First-principles data

[a photovoltaic cell's simulation (drift-diffusion, with HSE06's gap and AMSET on r²SCAN's bands)] MgCd2TeSe2 in I-4m2, light: lamp, lifetime: 1, gap: HSE06, bands: semilocal: PV cell efficiency (lamp illumination) = 26.7 %, Voc (lamp illumination) = 0.76 V, short-circuit current density Jsc normalized to lamp irradiance = 462 mA/W, FF (lamp illumination) = 77 %